Computed values

| Compound | Space group | Functional | Shortest Cd–neighbor distance in the first coordination shell [angstrom] | Distance from Cd to its farthest first-shell neighbor [angstrom] |
|---|---|---|---|---|
| Cd$_{3}$PbSe$_{2}$S$_{2}$ | C2 | PBEsol | 2.511 | 2.676 |